First-principles data

compound & space group & case & functional & remark & result & observed \\
\hline
Co2 Sc2 Sn1 & #71 & - & DFT-r2SCAN & - & resistivity times mean free path along worst axis 51.3 ×10⁻¹⁶ Ω m²; spin polarisation of current 40 % & - \\
Cd1 Cs1 H6 Rh1 & #149 & - & r²SCAN shifted to the HSE06 gap & - & refractive index at long wavelengths 1.94; electronic permittivity 3.77; refractive index at 589 nm 2.00; birefringence at long wavelengths 0.120; birefringence at 589 nm 0.146; Abbe number 21 & - \\
P3 Se1 U4 & #47 & - & DFT-r2SCAN & - & states at Fermi level with spin-orbit coupling 0.70 per eV per atom & - \\
lanthanum calcium oxyborate & #8 & Ca_La & DD-RSH-CAM & further charges may be stable & transition level above valence band (0/-1) 1.99 eV; transition level below conduction band (0/-1) 6.06 eV & - \\
C1 Co1 Ge2 Mn1 Y2 & #8 & - & DFT-r2SCAN & - & quadrupole coupling size (Co) 18.9 MHz; highest NQR line (Co) 3.94 MHz; field gradient Vzz (C) -2.44 ×10²¹ V/m²; field gradient's asymmetry (C) 0.47 & - \\
a-TaHfZrOx (Ta:Hf:Zr = 54:25:21) & - & - & r²SCAN+rVV10 & a learned potential made the glass; this method failed its lab check; its conductivities tend to be low & Allen-Feldman thermal conductivity at 300 K 0.758 W/(m K); thermal diffusivity at 300 K 0.323 mm²/s & - \\
Li2Mg9HfW4O24 & R3 & - & r²SCAN+U, an upper bound & - & barrier to reversing the polarisation 53.3 meV per atom & - \\
monoclinic ScNbO4(010)/rhombohedral IrF3(10-11) heterointerface & - & - & r²SCAN+rVV10 with HSE06 band edges & - & valence offset (film less substrate) -1.40 eV; conduction offset (film less substrate) 0.51 eV & - \\
cobalt(II) sulfide & #216 & - & DFT-HSE06 & - & calculated band gap 0.00 eV & - \\
Al4 Co2 Sc5 & #55 & - & DFT-r2SCAN & - & mean Bader charge (Sc) 1.38 e; mean Bader charge (Co) -1.85 e; mean Bader charge (Al) -0.80 e & - \\
tetragonal MgSiAs2(001)/tetragonal ZnSnAs2(100) heterointerface & - & - & r²SCAN+rVV10 & not checked against measurements & valence offset (film less substrate) -0.43 eV; conduction offset (film less substrate) 0.74 eV & - \\
tungsten carbide & #63 & - & DFT (LDA) & - & formation energy 0.34 eV/atom & WC (P-6m2): formation enthalpy = -8.9 kcal/mol (298 K) \\
Cu2 La2 O2 S1 Te1 & #99 & V_O & r²SCAN with HSE06 band edges & further charges may be stable & zero phonon line (hole capture at charge 0) 1.60 eV; relaxation energy (hole capture at charge 0) 0.25 eV; mean phonon energy (hole capture at charge 0) 39 meV; lower bound on the Huang Rhys factor (hole capture at charge 0) 6.5; classical barrier to nonradiative capture (hole capture at charge 0) 1.78 eV; emission peak if radiative (hole capture at charge 0) 1.35 eV & - \\
Cs2Li3GaO4 & Ibam & at 300 K & DFT-r2SCAN & - & median speed (heat carriers along the worst direction) 1.4 km/s; median lifetime (heat carriers along the worst direction) 3.4 ps & - \\
Ag1 As1 Mg1 O4 & #82 & N_O & r²SCAN with HSE06 band edges & further charges may be stable & transition level above valence band (0/-1) 2.33 eV; transition level below conduction band (0/-1) 1.19 eV & - \\
Zn2Sn2Sb3As & C2 & - & HSE06 with spin–orbit coupling & - & undoped carriers of each sign (300 K) 1e+15 per cm³; undoped carriers of each sign (600 K) 1.8e+17 per cm³; undoped carriers of each sign (900 K) 1.6e+18 per cm³ & - \\